* MgHgCd2S4 in I-42m: r2SCAN + spin-orbit coupling Sa (undoped, 900 K) -605 μV K⁻¹, undoped c-axis Seebeck coefficient at 900 K -580 μV K⁻¹
* Zr6Rh2N in C2/m: r2SCAN Zr–N nearest-neighbor distance 2.25 Å, Zr–Rh nearest-neighbor distance 2.62 Å
* Ti2Se3 in C2/c: r2SCAN electronic density of states at the Fermi level N(EF) 0.37 per eV per atom
* FrAcPo2 in R-3m: r2SCAN+rVV10 shifted to the HSE06 gap calculated offset of the absorption onset above the band gap 0.21 eV, direct absorption onset at α = 10 μm⁻¹ 2.59 eV, absorption coefficient at 589 nm from direct transitions 0.00 per μm, photovoltaic efficiency limit of a 0.5 μm film from direct optical transitions 13.4 %
* ZrRu2IrB in P4/mmm: r2SCAN L* (CIELAB colour) 74, CIELAB a* 2, CIELAB yellow-blue coordinate b* -8, chroma C* 8
* melt-quenched amorphous Sb2Te3: r2SCAN+rVV10 (remark: a learned potential made the glass) cv (harmonic, 500 K) 0.197 J/g·K, cv (harmonic, 600 K) 0.198 J/g·K
* RbLuSe2 in R-3m: r2SCAN+rVV10 and r2SCAN dimensionless Fröhlich coupling strength for electrons 1.84, electron polaron binding energy Ep 44 meV, electron polaron effective mass 0.71 m0, Fröhlich electron-phonon coupling parameter for holes 2.00, hole polaron binding energy 48 meV, hole polaron effective mass 0.93 m0
* Fe3PdN in Pm-3m: r2SCAN G 47.1 GPa, tensile modulus 131 GPa, Poisson's ratio ν 0.39, density 8.41 g/cm3, bulk modulus 206 GPa, A^U 0.18
* SrCo2B2 in I4/mmm: r2SCAN magnitude of the Co quadrupole coupling constant 21.3 MHz, highest nuclear quadrupole resonance frequency of cobalt 4.56 MHz, boron electric field gradient (Vzz) 1.13 ×10²¹ V/m², electric field gradient asymmetry η at the boron nucleus 0.00, magnitude of the B quadrupole coupling constant 1.11 MHz, highest nuclear quadrupole resonance frequency of boron 0.556 MHz
* ordered Sn0.5Ge0.25Si0.25 (10-10) in P-3m1, slab thickness 7.3 Å, H-passivated: PBEsol WF 4.18 eV
* TlInMo2O8 in P-3m1: HSE06 frequency of the lowest Γ-point optical mode (negative values denote imaginary frequencies) 20.24 cm-1
* Lu2Mn3NiGa4 in C222: r2SCAN (remark: not the ground state) D(E) averaged from about 0.2 eV below to about 0.2 eV above EF 0.562 states/eV per atom, spin polarization around the Fermi energy 7.68 %, maximum atom-resolved spin moment 3.822 μ_B
* rubidium hydroselenide (RbHSe) in P2_1/m: HSE06 frequency of the lowest Γ-point optical mode (negative values denote imaginary frequencies) 30.35 cm-1
* ZrRh2Pt in P4/mmm: r2SCAN reflectance trough wavelength 610 nm, minimum reflectance of the dip 45 %
* NiSn(BO3)2 in R-3: r2SCAN+U absolute difference between majority- and minority-spin VBM energies 0.33 eV, E_CBM(opposite spin) − E_CBM 0.08 eV
* TiPtCu in I4mm: r2SCAN intensity reflection coefficient at 450 nm 51 %, intensity reflection coefficient at 550 nm 43 %, intensity reflection coefficient at 633 nm 45 %, intensity reflection coefficient at 650 nm 46 %
* α-elemental boron, B 1s, reference: ZrB2, in space group 191: r2SCAN binding energy below the valence band edge 187.76 eV, XPS chemical shift -0.14 eV, core-level binding energy shift due to initial-state effects -0.72 eV, screening contribution to the core-level shift 0.58 eV
* Zr2AlC MAX phase: r2SCAN with the coupling to phonons Sommerfeld coefficient γ (r2SCAN, SOC-corrected where applicable) 3.78 mJ/(mol K²)
* BaNiCo3O8 in R-3m: HSE06 calculated band-gap energy 1.01 eV
* NbCu2 in P6/mmm, at p = 12 GPa: PBEsol frequency of the lowest Γ-point optical mode (negative values denote imaginary frequencies) 114.6 cm-1
* ScIr2Sn2 in Pmmn: r2SCAN N_3d(EF) of Sc in states/(eV·Sc atom) 0.28, N_5d(EF) of Ir in states/(eV·Ir atom) 0.20, N_5s(EF) of Sn in states/(eV·Sn atom) 0.046, N_5p(EF) of Sn in states/(eV·Sn atom) 0.22
* CuAsS in Pbcn: PBEsol (remark: doubtful: the gap is so narrow that the bands may be inverted) direction-averaged hole mass mh (harmonic mean) 0.158 m0
* CsSeO3F in P2_1/c: HSE06 calculated Eg^dir 5.81 eV, calculated E_gap with SO coupling 5.81 eV
* molybdic anhydride (MoO3) in Pc: r2SCAN+rVV10 and r2SCAN maximum thickness-shear electromechanical coupling coefficient k² 80.3 %, maximum e31,f 5.43 C/m², largest piezoelectric energy harvesting (PEH) figure of merit 77.4 GPa
* Ba2CdCl6 in P21/c: r2SCAN+rVV10 electron effective mass 0.67 m0
* Y4PSe2S in P2/m: r2SCAN bulk resistivity at room temperature 28.0 μΩ·cm
* Pd4Zn5Al in C2/m: r2SCAN aluminum electric field gradient (Vzz) 1.68 ×10²¹ V/m², electric field gradient asymmetry η at the aluminum nucleus 0.32, magnitude of the Al quadrupole coupling constant 5.96 MHz, highest nuclear quadrupole resonance frequency of aluminum 1.75 MHz
* KCN in Pnma: HISS calculated band-gap energy 7.63 eV
* YMgScS4 in Imma: r2SCAN G 28.1 GPa, tensile modulus 74.4 GPa, Poisson's ratio ν 0.32, density 2.94 g/cm3, bulk modulus 70.2 GPa, A^U 0.49
* FeHC5O4 in C2/m: r2SCAN iron electric field gradient (Vzz) 14.3 ×10²¹ V/m², electric field gradient asymmetry η at the iron nucleus 0.46, hydrogen electric field gradient (Vzz) 2.85 ×10²¹ V/m², electric field gradient asymmetry η at the hydrogen nucleus 0.04, magnitude of the H quadrupole coupling constant 0.197 MHz, highest nuclear quadrupole resonance frequency of hydrogen 0.150 MHz
* AgNb2Te4 in Pm: r2SCAN+rVV10 calculated band-gap energy 0.00 eV
* CrUSe4 in P2/m: r2SCAN+rVV10 shifted to the HSE06 gap calculated offset of the absorption onset above the band gap 0.41 eV, direct absorption onset at α = 10 μm⁻¹ 2.09 eV, absorption coefficient at 589 nm from direct transitions 11 per μm, photovoltaic efficiency limit of a 0.5 μm film from direct optical transitions 21.6 %